ZnRu2U (space group P4/mmm) by r2SCAN => N(E_F) 0.49 per eV per atom